DFT results

[r²SCAN] KTb(SO4)2 (space group P-3m1, No. 164): cell volume V (Z = 1) = 194.5 Å³, volume per atom = 16.21 Å³
[r²SCAN] Li2FeAuAs2 (space group P-4m2, No. 115): conventional cell volume = 103.7 Å³, number of atoms in the cell = 6
[rigid-ion Morse (force field)] SnGeO4 (space group P2/c, No. 13): conventional cell volume (12 atoms) = 126.3 Å³, volume per atom = 10.52 Å³
[PET-OMat-S (machine-learned potential)] CaLiAuAl (space group Cmc21, No. 36): cell volume V (Z = 4) = 341.9 Å³